DFT results

Task: estimate the DFT-r2SCAN result for As3 Na1 O12 Sn2 in R-3c, #167.
Answer: ab-plane effective electron mass 0.34 m_e and me*[001] 0.41 m_e

Task: estimate the r²SCAN+U result for Mo1 O6 Sr2 Ta1 in I4/m, #87.
Answer: ab-plane effective electron mass 0.47 m_e

Task: estimate the DFT-r2SCAN result for lithium hexafluoroiridate(IV) (Li2IrF6) in P4_2/mnm, #136.
Answer: ab-plane effective electron mass 31 m_e and me*[001] 13 m_e

Q: What does r²SCAN+rVV10 give for Ac1 Ca2 Te4 Tl1 in P2/m, #10?
A: The effective electron mass m*e (∥ [101]) is 0.30 m_e, the electron effective mass along b is 0.31 m_e and the effective electron mass m*e (∥ [10−1]) is 6.1 m_e.

Q: What does r²SCAN+rVV10 give for C26H24Cl2N8NiO10S2 in P-1?
A: The effective electron mass m*e (∥ [1−10]) is 2.8 m_e.

Q: What does r²SCAN+rVV10 give for Ba2As3 in P21/c?
A: The electron mass 27° off the a-axis is 0.63 m_e, the electron effective mass along b is 1.0 m_e and the electron effective mass at 4° from [101] is 1.0 m_e.

Task: estimate the r²SCAN+rVV10 result for Cu2 Mg2 Sb4 Sr3 in P-3m1, #164.
Answer: ab-plane effective electron mass 0.33 m_e and me*[001] 6.1 m_e

Q: What does r²SCAN+U give for CaMn3O6 in P21/c?
A: The me*[001] is 14 m_e and the electron effective mass along b is 27 m_e.

Task: estimate the DFT-r2SCAN result for Al1 Na1 S1 Se1 in I2_12_12_1, #24.
Answer: me*[001] 0.27 m_e, effective mass of electrons along the crystallographic a axis 0.28 m_e and electron effective mass along b 0.31 m_e

Task: estimate the r²SCAN+rVV10 result for LiPF in P-3m1.
Answer: ab-plane effective electron mass 0.23 m_e

Q: What does r²SCAN+rVV10 give for Nb1 S4 Te1 in P-1, #2?
A: The electron effective mass at 10° from [111] is 0.43 m_e, the electron effective mass at 14° from [1−11] is 1.6 m_e and the electron effective mass at 16° from [10−1] is 2.8 m_e.

Q: What does r²SCAN+rVV10 give for Ag1 In1 Mn2 Se4 in I-42m, #121?
A: The ab-plane effective electron mass is 0.24 m_e and the me*[001] is 0.29 m_e.

Task: estimate the r²SCAN+rVV10 result for Br6 Cu1 I2 Rb1 in P-1, #2.
Answer: electron effective mass at 2° from [10−1] 0.57 m_e, conduction-band effective mass at 15° to the b direction 1.9 m_e and electron effective mass at 25° from [111] 14 m_e

Task: estimate the r²SCAN+U result for Ir1 Mn1 O6 Zn1 in P-31c, #163.
Answer: ab-plane effective electron mass 2.7 m_e and me*[001] 4.9 m_e

Task: estimate the DFT-r2SCAN result for Pt4 Sb4 Ti2 Zr1 in I-42m, #121.
Answer: ab-plane effective electron mass 1.7 m_e and me*[001] 0.53 m_e

Task: estimate the DFT-r2SCAN result for K3Ir2O6 in R-3.
Answer: me*[001] 1.0 m_e

Task: estimate the DFT-r2SCAN result for O6 Pt1 Pu1 Zn1 in P-31c, #163.
Answer: ab-plane effective electron mass 27 m_e

Task: estimate the r²SCAN+rVV10 result for Ag3 As2 K1 Rb2 in R-3m, #166.
Answer: ab-plane effective electron mass 0.24 m_e and me*[001] 2.1 m_e

Task: estimate the r²SCAN+rVV10 result for Cl1 I1 Y1 in C2/m, #12.
Answer: electron effective mass along b 0.50 m_e, me* (20° from c*) 5.9 m_e and effective electron mass m*e (∥ [10−1]) 21 m_e

Q: What does r²SCAN+rVV10 give for C11H10O3 in P2_1, #4?
A: The electron mass 21° off the a-axis is 4.5 m_e, the electron effective mass along b is 5.9 m_e and the electron effective mass at 7° from [101] is 21 m_e.

Q: What does DFT-r2SCAN give for potassium orthogermanate (K4GeO4) in P-1, #2?
A: The electron effective mass at 20° from [1−10] is 0.46 m_e, the me* (17° from c*) is 0.47 m_e and the electron effective mass at 13° from [110] is 0.48 m_e.

Q: What does r²SCAN+U give for Cu1 Mn5 O16 P4 in P2_1, #4?
A: The effective mass of electrons along the crystallographic a axis is 1.2 m_e.

Q: What does DFT-r2SCAN give for NaHSe2 in P1?
A: The electron mass 3° off the a-axis is 0.13 m_e and the electron effective mass at 4° from the normal to the ac plane is 3.2 m_e.

Task: estimate the DFT-r2SCAN result for Ba1 F1 Li1 S1 in P4/nmm, #129.
Answer: ab-plane effective electron mass 0.78 m_e and me*[001] 0.84 m_e

Q: What does DFT-r2SCAN give for Cs2CuF4 in Cmce?
A: The me*[001] is 11 m_e and the electron effective mass along b is 11 m_e.

Q: What does r²SCAN+rVV10 give for C11H18F3NO3 in P21/m?
A: The electron effective mass along b is 33 m_e and the electron mass 4° off the a-axis is 34 m_e.

Task: estimate the r²SCAN+U result for Mg2Cr3O8 in P63mc.
Answer: ab-plane effective electron mass 3.4 m_e and me*[001] 32 m_e

Q: What does r²SCAN+rVV10 give for Nd2 Np1 S6 Tl3 in C2/m, #12?
A: The effective mass of electrons along the crystallographic a axis is 0.69 m_e, the electron effective mass along b is 0.73 m_e and the effective mass of electrons along the ab-plane normal is 6.4 m_e.

Task: estimate the DFT-r2SCAN result for Cu3 In3 O8 in P2_1/c, #14.
Answer: electron effective mass along b 3.9 m_e, effective electron mass along a* 4.3 m_e and me*[001] 14 m_e

Q: What does DFT-r2SCAN give for Cu2 In2 S5 Zn1 in Cm, #8?
A: The electron effective mass at 8° from the c axis is 0.12 m_e, the electron effective mass along b is 0.13 m_e and the me* (8° from a*) is 0.14 m_e.

Q: What does r²SCAN+rVV10 give for C13H9BF2N2O in Cc, #9?
A: The electron effective mass along b is 2.0 m_e and the me*[001] is 4.6 m_e.

Task: estimate the r²SCAN+rVV10 result for As1 Ba4 I2 Rh1 in P2/m, #10.
Answer: effective electron mass m*e (∥ [101]) 0.33 m_e, electron effective mass along b 0.48 m_e and electron effective mass at 4° from [10−1] 9.9 m_e